tetragonal MgAl₂SiAs₄ (I4̄, tetragonal)
functional: DFT-r2SCAN
shear modulus G: 38 GPa
tensile modulus: 98 GPa

a-Ga₀.₃Ge₀.₃₉Se₀.₃₁
functional: DFT-r2SCAN
remark: a learned potential made the glass
εs: 18.034

orthorhombic Tm₃Pt₂Ga₉ (Immm, orthorhombic)
functional: DFT-r2SCAN
Tm 5d orbital occupancy per atom: 2.2
occupied Tm 5d band center relative to the Fermi level: -2.82 eV
Pt 5d orbital occupancy per atom: 8.9
occupied Pt 5d band center relative to the Fermi level: -4.03 eV
Ga 4s orbital occupancy per atom: 1.0
occupied Ga 4s band center relative to the Fermi level: -7.19 eV

BiAlO3 (Pcca), at 600 K
functional: DFT-r2SCAN
lattice thermal conductivity κL in the a direction: 3.3 W m⁻¹ K⁻¹
b-direction phonon thermal conductivity kph: 2.4 W m⁻¹ K⁻¹
lattice thermal conductivity along [001]: 1.5 W m⁻¹ K⁻¹

rhombohedral Ca₃NiPt₈ (R3̄m, rhombohedral)
functional: DFT-r2SCAN
bulk resistivity times mean free path along the axis where the product is largest: 34.2 ×10⁻¹⁶ Ω m²

hexagonal Tb₃CuSiSe₇ (P6₃, hexagonal), copper-site cobalt
functional: r2SCAN with HSE06 band edges
zero-phonon line energy E_ZPL for capture of an electron by the defect with charge +1: 1.43 eV
Franck-Condon shift dFC for capture of an electron by a center of charge +1: 0.31 eV
mean energy of the phonons coupled to electron capture by a center of charge +1: 15 meV
Huang–Rhys factor S (lower bound, electron capture, q = +1): 20.5
classical barrier for nonradiative electron capture in the +1 charge state: 1.03 eV
free-to-bound emission peak (radiative electron capture, initial q = +1): 1.13 eV

hexagonal La₃(TeO₆)(BO₃) (P6₃, hexagonal), holes
functional: r2SCAN + SOC
remark: The holes are so heavy that they may hop rather than move in bands, which the calculation assumes
Seebeck coefficient S at T = 300 K and doping concentration 1e+18 cm⁻³: 776 μV K⁻¹
Seebeck coefficient S at T = 300 K and doping concentration 1e+19 cm⁻³: 578 μV K⁻¹
Seebeck coefficient S at T = 300 K and doping concentration 1e+20 cm⁻³: 380 μV K⁻¹
Seebeck coefficient S at T = 300 K and doping concentration 1e+21 cm⁻³: 188 μV K⁻¹

orthorhombic indium sulfide (Cmc2₁, orthorhombic), holes
functional: r2SCAN + SOC
Seebeck coefficient S at T = 900 K and doping concentration 1e+18 cm⁻³: 797 μV K⁻¹
Seebeck coefficient S at T = 900 K and doping concentration 1e+19 cm⁻³: 598 μV K⁻¹
Seebeck coefficient S at T = 900 K and doping concentration 1e+20 cm⁻³: 400 μV K⁻¹
Seebeck coefficient S at T = 900 K and doping concentration 1e+21 cm⁻³: 201 μV K⁻¹

orthorhombic Y₃MnFe₂C₆ (Amm2, orthorhombic)
functional: DFT-r2SCAN
bulk modulus B: 152 GPa

tetragonal BeZnPb₂As₄ (I4̄2m, tetragonal)
functional: MACE-MPA-0 (machine-learned potential)
Voigt–Reuss–Hill shear modulus: 19.59 GPa
VRH Young's modulus: 52.91 GPa
second-order elastic constant C11: 79.00 GPa
second-order elastic constant C12: 52.01 GPa
second-order elastic constant C13: 49.88 GPa
second-order elastic constant C33: 70.88 GPa

cubic cadmium pyroantimonate (Fd3̄m, cubic)
functional: DFT-r2SCAN
low-frequency dielectric constant: 13.3

hexagonal Zr₆MnSe₂ (P6̄2m, hexagonal)
functional: DFT-r2SCAN
Mn-site Vzz: 0.16 ×10²¹ V/m²
quadrupole asymmetry parameter for manganese: 0.00
magnitude of the Mn quadrupole coupling constant: 1.29 MHz
Mn NQR frequency ν_NQR (highest line): 0.386 MHz
Se-site Vzz: -4.18 ×10²¹ V/m²
quadrupole asymmetry parameter for selenium: 0.00

monoclinic zinc phosphorus trisulfide (C2/m, monoclinic)
functional: r2SCAN+rVV10
hole effective mass along b: 0.52 m_0
hole effective mass at 3° from the a axis: 0.53 m_0
hole effective mass mh* at 3° from the (001) normal: 5.7 m_0

orthorhombic Sc₂CoNiGa₄ (Amm2, orthorhombic)
functional: DFT-r2SCAN
elastic tensor component C44: 40.3 GPa
elastic tensor component C55: 77.5 GPa
elastic tensor component C66: 105 GPa

InSnSe (P-3m1)
functional: r2SCAN+rVV10
mean Bader atomic volume of indium: 25.1 Å³
mean Bader atomic volume of tin: 32.4 Å³
mean Bader atomic volume of selenium: 36.9 Å³

D019 Ni₃In, ferromagnetic order
functional: DFT-PBEsol
net spin moment: 0.12 Bohr magnetons per atom

Mg2Pd2Bi (P4/mbm)
functional: DFT-r2SCAN
real relative permittivity (n² − k²) at 633 nm: -18
imaginary part of the dielectric function at 633 nm: 18

a-Ge₀.₁₅Sb₀.₁Te₀.₇₅
functional: r2SCAN with HSE06's shift
remark: a learned potential made the glass
n(1550 nm): 4.806

NaICl2 (C2/c), +1% biaxial strain in the (001) plane
functional: PBE0
lowest optical-branch frequency at the BZ center (negative for an imaginary mode): 31.69 cm-1

monoclinic Nb₃WSeTe₇ (Cm, monoclinic), selenium-site arsenic, 1/4 substitution
functional: rMS-RPBEl
remark: doubtful: it includes the strain energy of another functional's geometry
substitution energy: 0.95 eV

tetragonal LiCaZn₃Al₄ (P4/mmm, tetragonal)
functional: DFT-PBEsol
net spin moment: 0.00 Bohr magnetons per atom

Sc5SnGe2 (I4/mcm)
functional: DFT-r2SCAN
Ge 4s orbital occupancy per atom: 1.4
occupied Ge 4s band center relative to the Fermi level: -8.78 eV
Ge 4p orbital occupancy per atom: 3.4
occupied Ge 4p band center relative to the Fermi level: -2.61 eV

As4Al2NSb5 (Pm)
functional: DFT-HSE06
remark: doubtful: it includes the strain energy of another functional's geometry
heat of formation: 0.26 eV/atom

orthorhombic CeTh₃N₄ (Cmmm, orthorhombic)
functional: DFT-r2SCAN
absolute local spin moment on Ce including SOC: 0.64 μ_B

cubic TaPt₃ (Pm3̄m, cubic), biaxially strained by -2% in the (110) plane
functional: LAK
density of states N(E) averaged over approximately EF ± 0.2 eV: 0.981 states/eV per atom
mean Fermi speed: 2.838 10⁵ m/s

SnSe2 (P-3m1)
functional: DFT-HSE06
heat of formation: -0.39 eV/atom
expt.: formation enthalpy = -124.7 kJ/mol (298 K)

triclinic Ca₅Ge₃O₁₁ (P1̄, triclinic)
functional: r2SCANh
net spin moment: 0.00 Bohr magnetons per atom

orthorhombic MgPd₆Ag₅ (Cmmm, orthorhombic)
functional: DFT-r2SCAN
imaginary part of the dielectric constant due to interband transitions at 0.5 eV: 17
imaginary part of the dielectric constant due to interband transitions at 0.75 eV: 8.3
imaginary part of the dielectric constant due to interband transitions at 1 eV: 14
imaginary part of the dielectric constant due to interband transitions at 1.25 eV: 15
imaginary part of the dielectric constant due to interband transitions at 1.5 eV: 15
imaginary part of the dielectric constant due to interband transitions at 2 eV: 15

tetragonal CrRh₂Ir (P4/mmm, tetragonal)
functional: DFT-r2SCAN
CIELAB lightness: 88
CIELAB a* (+ red, − green): 0.00
b* (CIELAB color): 2
colour coordinate C* (CIELAB): 2

monoclinic RbKZn₂Br₆ (C2/c, monoclinic)
functional: r2SCAN+rVV10
magnitude of the K quadrupole coupling constant: 2.77 MHz
K NQR frequency ν_NQR (highest line): 1.51 MHz
Zn-site Vzz: -5.37 ×10²¹ V/m²
quadrupole asymmetry parameter for zinc: 0.45
magnitude of the Zn quadrupole coupling constant: 15.9 MHz
Zn NQR frequency ν_NQR (highest line): 4.58 MHz

Sr3Co(CN)3 (P63/m), N vacancy
functional: DFT-HSE06
(+/0) donor level above the valence band: 0.68 eV
donor ionization energy (+/0): 1.01 eV
acceptor ionization energy (0/-): 1.41 eV
(0/-) acceptor level below the conduction band: 0.28 eV
(-/2-) double acceptor level above the valence band: 1.53 eV
(-/2-) double acceptor level below the conduction band: 0.15 eV

orthorhombic ordered Cs₁.₅Na₀.₅Te (Ibam, orthorhombic)
functional: r2SCAN+rVV10
Na–Te nearest-neighbor distance: 3.19 Å
Cs–Te nearest-neighbor distance: 3.70 Å